crystal & space group & functional & reflectance (λ = 450 nm) [%] & reflectance (λ = 550 nm) [%] & reflectance (λ = 633 nm) [%] & reflectance (λ = 650 nm) [%] \\
\hline
hexagonal Zn6Mg2Sc & P6/mmm & r2SCAN & 63 & 70 & 76 & 76 \\
orthorhombic Au2MgSrGe & Imm2 & r2SCAN & 48 & 55 & 54 & 54 \\
orthorhombic CuRhZr & Imm2 & r2SCAN & 49 & 44 & 45 & 46 \\
tetragonal ZnRuY2 & P4/mmm & r2SCAN & 43 & 53 & 52 & 51 \\
trigonal Pt2IrSb6 & P-31m & r2SCAN & 62 & 58 & 56 & 56 \\
Sr2RhIrSn4 & Amm2 & r2SCAN & 41 & 41 & 44 & 45 \\
SrIrSn & C2/m & r2SCAN & 42 & 48 & 51 & 50 \\
D03 triiron silicide & - & r2SCAN & 55 & 63 & 63 & 60 \\
LaGaSb2 & P6/mmm & r2SCAN+rVV10 & 44 & 53 & 53 & 54 \\
rhombohedral AuAg2Sr & R3m & r2SCAN & 55 & 63 & 66 & 68 \\
L12 CuPd3 & - & r2SCAN & 65 & 68 & 69 & 70 \\
tetragonal AgCuScY & P4mm & r2SCAN & 33 & 46 & 49 & 51 \\
hexagonal GaZr4C2S & P-6m2 & r2SCAN & 42 & 44 & 46 & 47 \\
rhombohedral NiY2Te & R3m & r2SCAN+rVV10 & 39 & 34 & 37 & 37 \\
Cu8Au3 & C2/m & r2SCAN & 54 & 64 & 69 & 70 \\
monoclinic AlGaAu3Cu & P21/m & r2SCAN & 66 & 70 & 74 & 74 \\